DFT results

monoclinic Mg2SnGeO4 [Pm]; SevenNet-l3i5 (machine-learned potential); conventional cell volume: 127.3 Å³; number of formula units Z: 1
hexagonal MoSSe [P-6m2]; MACE-MPA-0+D3(BJ) (machine-learned potential); conventional cell volume: 113.7 Å³; number of formula units Z: 2
orthorhombic terbium iron oxide (TbFeO3) [Pnma]; r²SCAN; conventional cell volume (Z = 4): 225.4 Å³; volume per atom: 11.27 Å³
SnPtS4 [C2/m]; optB88-vdW; conventional cell volume (Z = 2): 257.5 Å³
tetragonal intermetallic HfPt2Cu [I4/mmm]; HSE; conventional cell volume: 124.0 Å³; number of atoms in the cell: 8
MgZrCu4 [F-43m]; r²SCAN; conventional cell volume (24 atoms): 343.7 Å³
monoclinic Mg2CdHgZn2Te6 [P2]; PET-OMat-S (machine-learned potential); conventional cell volume (12 atoms): 357.5 Å³; volume per atom: 29.79 Å³
monoclinic bismuth ruthenium telluride (BiRuTe) [P21/c]; r²SCAN+rVV10; conventional cell volume: 279.7 Å³; number of atoms in the cell: 12; volume per atom: 23.31 Å³
orthorhombic Si2N2O [Cmc21]; r²SCAN; conventional cell volume (Z = 4): 237.4 Å³; volume per atom: 11.87 Å³
hexagonal Zr9Be8Si4Te3 [P-62m]; r²SCAN; conventional cell volume: 400.6 Å³; number of atoms in the cell: 24
tetragonal barium copper bismuth antimonide (Ba2Cu2BiSb) [P-4m2]; GGA-PBEsol; conventional cell volume: 343.4 Å³; number of formula units Z: 2
monoclinic Mg2HgS2Se [Cm]; GGA-PBE; conventional cell volume (12 atoms): 305.7 Å³; volume per atom: 25.48 Å³